First-principles data

Task: estimate the r²SCAN+rVV10 result for monoclinic Hf4 S8 Sr1 [C2/m].
Answer: average QTAIM atomic volume of Sr 20.4 Å³, average QTAIM atomic volume of Hf 12.4 Å³ and average QTAIM atomic volume of S 30.4 Å³

Task: estimate the r²SCAN+D3(BJ)-ATM result for triclinic C6H2B2Br2Se4 [P-1] (in the C6H2B2Cl2Se4 lattice).
Answer: calculated lowest direct bandgap 3.280 eV

Q: What does GGA-PBEsol give for orthorhombic Rh3 Si4 [Pnma]?
A: The plasma frequency ωp is 3.2 eV, the rms Fermi velocity √⟨v_F²⟩ is 0.66 ×10⁶ m/s, the N(EF) for both spins is 0.12 per eV per atom, the electron–phonon coupling constant λ is 0.23, the electron-phonon coupling parameter for transport is 0.26 and the phonon energy at 50% of the integrated transport EPC strength λtr is 15 meV.

Q: What does r²SCAN give for the (10-12) surface of hexagonal B6 Hf1 Ta2 [P6/mmm]?
A: The E_surf is 2.5 J m⁻².

Task: estimate the r²SCAN result for LuMo on amorphous ZrO2 (remark: a learned potential made the glass; this method failed a lab check: effective work function on HfO₂).
Answer: WF_eff 3.56 eV

Task: estimate the r²SCAN result for tetragonal ordered Ba0.25Ca0.75Mg [P4/mmm].
Answer: electron occupation of the 5p subshell per barium atom 6.0 and centroid of the occupied Ba 5p PDOS (EF = 0) -13.91 eV

Q: What does HSE give for KTlCuBr6 [P1]?
A: The size of the largest magnetic moment inside any copper atomic sphere is 0.58 μB.

Q: What does GGA-PBEsol give for rhombohedral Rb1 S1 Te1 Y1 [R3m] (in the CsYSTe lattice) (remark: without LO-TO splitting)?
A: The highest Γ-point phonon frequency is 228 cm^-1.

Q: What does r²SCAN give for BaLaPt2 [P4/mmm]?
A: The optical dielectric constant (real part, 633 nm) is 8.2 and the dielectric loss factor ε″ at 633 nm wavelength is 21.

Task: estimate the GGA-PBEsol result for MgZnS2 [I-42d].
Answer: one-third of the trace of the high-frequency dielectric tensor 5.012, directionally averaged long-wavelength refractive index 2.239 and optical birefringence (extraordinary minus ordinary) 0.017

Q: What does r²SCAN give for cubic Ga12 Ir1 Y4 [Im-3m]?
A: The V/N is 18 Å^3/atom.

Task: estimate the r²SCAN+rVV10 result for amorphous C57B35Si8 at 2.946 g/cm³ (remark: a learned potential made the glass; the glass is under strong stress).
Answer: ε∞ 14.4 and static dielectric constant ε0 22.1

Q: What does r²SCAN give for the Ti-vacancy pair (Ti_{Zr}–V_{Zr}) in monoclinic ZrO2 [P21/c] (remark: the host may rearrange around Ti_Zr–v_Zr(-2); Ti_Zr–v_Zr can rearrange into a lower defect)?
A: The metastable E(−1/−2) - E_VBM is 1.25 eV and the metastable E(−2/−3) - E_VBM is 1.36 eV.

Q: What does r²SCAN+rVV10 give for trigonal Ca1 Cl6 Hg1 Mg1 [P-31c]?
A: The EFG Vzz (Ca) is 0.034 ×10²¹ V/m², the electric field gradient asymmetry η at the calcium nucleus is 0.00, the unsigned quadrupole coupling constant (QCC) of Ca is 0.033 MHz, the highest-frequency Ca NQR line is 0.007 MHz, the EFG Vzz (Mg) is -0.036 ×10²¹ V/m² and the electric field gradient asymmetry η at the magnesium nucleus is 0.00.

Task: estimate the r²SCAN shifted to the HSE06 gap result for Sr2NiH6 [Cmce].
Answer: real part of the refractive index for E ∥ a at 589 nm 2.14, refractive index nb at 589 nm 3.96 and refractive index along the c axis at 589 nm 3.96

Q: What does HSE06 + spin-orbit coupling give for orthorhombic Au1 Ba1 La1 Se2 Te1 [Cmcm]?
A: The σ/τ (undoped, 900 K) is 0.00025 ×10¹⁸ per Ω m s.

Task: estimate the r²SCAN result for monoclinic Be2 F5 K1 [C2] (+0.5% [001] uniaxial strain).
Answer: V/N 13 Å^3/atom

Q: What does rSCAN give for Re substituting for Zn (site 1 of 3) in 6H-ZnS [P63mc] (1 in 18)?
A: The total magnetization of the cell is 1 μB and the max. atomic spin moment ms is 0.567 μB.

Task: estimate the r²SCAN+rVV10 result for monoclinic Ac1 Al1 Ba1 Se4 [P21/m].
Answer: E_above_hull 8 meV per atom, energy of cohesion 4.91 eV atom⁻¹, D_calc 5.64 g/cm^3 and energy of formation including the spin-orbit interaction -1.962 eV atom⁻¹

Task: estimate the r²SCAN result for the (01-12) surface of rhombohedral F6 In1 Sc1 [R-3] (a half layer of F termination above 2 F and ScIn).
Answer: E_surf 0.7 J m⁻²

Task: estimate the r²SCAN result for monazite-type BiAsO4.
Answer: slope of ω(P) for the highest-energy phonon 4.7 cm-1/GPa, γi of the highest-frequency mode 0.46 and bulk modulus of elasticity 83 GPa

Q: What does r²SCAN give for ScTi2Zn9 [R-3m]?
A: The electronic DOS at the Fermi energy is 0.33 per eV per atom.

Q: What does GGA-PBEsol give for tetragonal Mn4 Rh1 Ta5 [P4/mmm] (remark: doubtful: two programs disagree under PBEsol)?
A: The D(E) averaged from about 0.2 eV below to about 0.2 eV above EF is 0.653 states/eV per atom.

Task: estimate the r²SCAN+rVV10 result for monoclinic C4H10BN3 [P21/c].
Answer: minimum C–H interatomic distance 1.08 Å, minimum H–B interatomic distance 1.21 Å and minimum C–N interatomic distance 1.30 Å

Q: What does r²SCAN give for tetragonal B2 Be1 Cr2 [P4/mbm]?
A: The worst-axis resistivity scaling figure of merit ρ0 × λ is 20.6 ×10⁻¹⁶ Ω m² and the degree of transport spin polarisation is -98 %.

Q: What does r²SCAN give for cubic Ir1 Mg1 Ni1 Zn1 [F-43m]?
A: The Drude plasma frequency is 5.86 eV, the root-mean-square Fermi velocity is 6.82 ×10⁵ m/s and the resistivity–mean free path product (ρλ) is 10.6 ×10⁻¹⁶ Ω m².

Q: What does r²SCAN + spin-orbit coupling give for hole-type charge carriers in sulvanite-type Cu3TaSe4 [P-43m]?
A: The thermopower S with 1e+18 carriers/cm³ at 900 K is 743 μV K⁻¹, the thermopower S with 1e+19 carriers/cm³ at 900 K is 545 μV K⁻¹, the thermopower S with 1e+20 carriers/cm³ at 900 K is 349 μV K⁻¹ and the thermopower S with 1e+21 carriers/cm³ at 900 K is 172 μV K⁻¹.

Task: estimate the LDA result for tetragonal Ag1 Al2 Ni1 [P4/mmm].
Answer: D(E) averaged from about 0.2 eV below to about 0.2 eV above EF 0.242 states/eV per atom and mean carrier speed at the Fermi energy 9.491 10⁵ m/s

Q: What does PET-OMAD-S (machine-learned potential) give for cubic C1 La3 Tl1 [Pm-3m]?
A: The lowest q = 0 optical phonon frequency ν_opt (minus sign if imaginary) is -161.3 cm^-1.

Q: What does GGA-PBEsol give for a neutral In-on-Fe antisite in FeNi2InC [P4/mmm] (30-atom cell) (remark: not the ground state)?
A: The D(E) averaged from about 0.4 eV below to about 0.4 eV above EF is 0.554 states/eV per atom, the DOS spin polarization near EF is -7.38 %, the total magnetization of the cell is 5.563 μB and the max. atomic spin moment ms is 1.128 μB.

Q: What does r²SCAN+U give for orthorhombic Fe2 Li2 O6 Si1 [C222]?
A: The conduction-band effective mass is 40.00 m0.

Q: What does HSE give for Tb3GaO6 [Cmc21] (remark: 4f levels left out)?
A: The calculated band-gap energy is 5.3 eV.